{"formula": "CaYS2", "sg": "No. 194", "xc": "DFT-r2SCAN", "atomic volume [Å^3/atom]": 22.1}
{"formula": "MgSnO3", "sg": "No. 99", "xc": "DFT-PBEsol", "ΔHf [eV/atom]": -1.83}
{"formula": "Li3Sn4Se8(010)", "sg": "No. 12", "xc": "r2SCAN+rVV10", "specific surface energy [J/m²]": 0.38}
{"formula": "Li2SbAsO6", "sg": "No. 146", "xc": "G0W0 with spin-orbit coupling", "calculated bandgap [eV]": 6.19}
{"formula": "LuMgFeO4", "sg": "No. 160", "case": "gap: HSE06, wavelength: 193, thickness: 500", "xc": "r2SCAN+U with independent particles and HSE06's gap, at long wavelengths", "long-wavelength refractive index (IPA)": 1.97, "Δn(ω→0) in the IPA": 0.052}
{"formula": "CsCl-type RuZr", "xc": "TM", "near-Fermi-level density of states (DOS, window half-width ≈ 0.4 eV) [states/eV per atom]": 0.340}
{"formula": "Sr2B2O5", "sg": "No. 71", "xc": "r2SCAN with spin–orbit coupling", "spin splitting of the valence band [meV]": 0.00, "α (VB spin splitting) [eV Å]": 0.00, "CB spin splitting [meV]": 0.00, "coefficient α of the linear-in-k spin splitting in the conduction band [eV Å]": 0.00}
{"formula": "ordered W0.5Mo0.5S2", "sg": "No. 35", "case": "free holes", "xc": "HSE06 with spin–orbit coupling", "maximum power factor divided by relaxation time at room temperature with a Seebeck coefficient magnitude of at least 100 μV/K [×10¹⁰ W/(m K² s)]": 3.6, "maximum power factor divided by relaxation time at 600 K with a Seebeck coefficient magnitude of at least 100 μV/K [×10¹⁰ W/(m K² s)]": 10, "maximum power factor divided by relaxation time at 900 K with a Seebeck coefficient magnitude of at least 100 μV/K [×10¹⁰ W/(m K² s)]": 23}